Computed values

formula; space group; case; method; remark; result
BaF6Ge2; #15; free carriers (electrons); HSE06 + spin-orbit coupling; -; "thermopower S with 1e+18 carriers/cm³ at 300 K -700 uV/K; thermopower S with 1e+19 carriers/cm³ at 300 K -502 uV/K; thermopower S with 1e+20 carriers/cm³ at 300 K -306 uV/K; thermopower S with 1e+21 carriers/cm³ at 300 K -119 uV/K"
Ag2FeO6Te; #14; -; r2SCAN+U; -; crystallographic density Dx 7.19 g cm⁻³
C5A3 (Al6Ca5O14); -; -; r²SCAN; -; "r.m.s. amplitude of vibration of calcium parallel to the a axis at 298 K 0.095 Å; √⟨u_b²⟩ of Ca at 298 K 0.093 Å; square root of the c-axis mean-square displacement (MSD) of Ca at 298 K 0.084 Å; r.m.s. amplitude of vibration of aluminum parallel to the a axis at 298 K 0.070 Å; √⟨u_b²⟩ of Al at 298 K 0.069 Å; square root of the c-axis mean-square displacement (MSD) of Al at 298 K 0.068 Å"
Mg2Pt9Au; P4/mmm; -; r²SCAN; -; formation energy -0.4 eV atom⁻¹
NiAl(110) (Pm-3m)/BaI2(001) (Pnma); -; -; r2SCAN+rVV10; this method failed a lab check: work of separation; work of separation W_sep 0.42 J/m²
BaMo2O14P3; #9; -; r2SCAN+U and HSE06; signs depend on the cell's orientation; "e31 -0.03 C m⁻²; e32 -0.06 C m⁻²; e33 0.00 C m⁻²; e35 0.11 C m⁻²"
orthorhombic Se2Si; #72; -; r2SCAN+rVV10; -; K0 15 GPa
S4Sc5Si; #87; -; r²SCAN; -; "rms atomic displacement of scandium per Cartesian direction at 298 K 0.082 Å; rms atomic displacement of silicon per Cartesian direction at 298 K 0.072 Å; rms atomic displacement of sulfur per Cartesian direction at 298 K 0.075 Å"
NaHg2Cl5; P1; -; r²SCAN; -; non-SOC r2SCAN band gap 2.64 eV
As4Cu2Mg2Sr3; #164; -; r²SCAN; -; energy separation between the two highest valence bands 0.00 eV
CrB-type BMn; -; -; r²SCAN; -; "unscreened Drude plasma energy 3.71 eV; lowest bare plasma energy over all polarisations 3.19 eV; lowest plasmon frequency 10.33 eV; fraction of incident sunlight absorbed by an opaque specimen 44 %; daylight transmission at 10 nm thickness 22 %; spectral extent of optical hyperbolicity 0.00 eV"
O6Sc3Y; #11; Zr substituting for Y (Zr_{Y}); r2SCAN with HSE06 band edges; further charges may be stable; "donor level (0/1+) above Ev 3.72 eV; donor level (0/1+) below Ec 0.55 eV"